First-principles data

[rev-vdW-DF2] rhombohedral Bi2Te3 in R-3m: total magnetic moment = 0.00 μB/formula unit
[r2SCAN] Ba2Co2As2N in P-1: total magnetic moment = 0.00 μB/formula unit
[PBE] BeNiAlN2 in R3m: total magnetic moment = 0.42 μB/formula unit
[r2SCAN+rVV10] CdAl4Sb4S in Cm: total magnetic moment = 0.00 μB/formula unit
[LDA] H2Mn2O3 in P-3m1 (remark: not the ground state): total magnetic moment = 9.74 μB/formula unit
[r2SCAN] CsMnH3 in P63/mmc: total magnetic moment = 0.00 μB/formula unit
[HSE06] Sr2HfS4 in Pbca: total magnetic moment = 0.00 μB/formula unit
[r2SCANh] Ba8Sr8HfTi15O48 in I4mm: total magnetic moment = 0.00 μB/formula unit
[LDA] Fe2Co in Fmmm (remark: another spin order may be lower): total magnetic moment = 7.02 μB/formula unit
[PBEsol] CaIrFeGe2 in F222 (remark: doubtful: it relaxed to a cell whose proportions differ from the given one's by over 8%; another spin order may be lower): total magnetic moment = 0.81 μB/formula unit
[r2SCAN+rVV10] K2WBr6 in I4/m: total magnetic moment = 0.00 μB/formula unit
[r2SCAN+U] CrPaSiO6 in P-31c: total magnetic moment = 0.00 μB/formula unit
[r2SCAN] Al5SiAs4 in R3m: total magnetic moment = 0.00 μB/formula unit
[BEEF-vdW] CoPt3 in Pm-3m: total magnetic moment = 3.14 μB/formula unit
[HSE06+D3] Tl6SeS2 in P31m: total magnetic moment = 0.00 μB/formula unit
[PBE] Ba6SrV10 in R-3m: total magnetic moment = 0.00 μB/formula unit
[r2SCAN] AgZn4 in Immm: total magnetic moment = 0.00 μB/formula unit
[r2SCAN] Co4PdPt4Ni4 in I4/m (remark: another spin order may be lower): total magnetic moment = 12.86 μB/formula unit
[r2SCAN+U+rVV10] MoBr4 in Cmc21: total magnetic moment = 2.0 μB/formula unit
[r2SCAN] Tl2NiAlF7 in Imma: total magnetic moment = 0.00 μB/formula unit
[r2SCAN] Fe3AlO6 in Pna21: total magnetic moment = 0.00 μB/formula unit
[r2SCAN] ZrVN2 in P4/mmm (remark: doubtful; another spin order may be lower): total magnetic moment = 2.02 μB/formula unit
[r2SCAN+rVV10] AgGaSnTe4 in I-4: total magnetic moment = 0.00 μB/formula unit
[r2SCAN] Zr5CSb3 in P63/mcm: total magnetic moment = 0.00 μB/formula unit
[r2SCAN] MgBeAl4Si2N8 in Pm: total magnetic moment = 0.00 μB/formula unit
[r2SCAN+D4] LaIBr in R3m (remark: the magnetic order is undecided): total magnetic moment = 1.00 μB/formula unit
[r2SCAN] Sc7Pt2S2 in Imm2 (remark: the magnetic order is undecided): total magnetic moment = 0.50 μB/formula unit
[r2SCAN+rVV10] Tl2CaS2 in P-3m1: total magnetic moment = 0.00 μB/formula unit
[r2SCAN] La2MgTcO6 in P21/c: total magnetic moment = 0.00 μB/formula unit
[r2SCAN+D3(BJ)-ATM] corundum-type V2O3 in R-3c (remark: other calculations of this phase find no net moment): total magnetic moment = 4.0 μB/formula unit
[PBE] ilmenite-type MnNiO3 (remark: not the ground state): total magnetic moment = 5.0 μB/formula unit
[HISS] Sc4Mn4Si3Ge in Pm (remark: another spin order may be lower): total magnetic moment = 15.39 μB/formula unit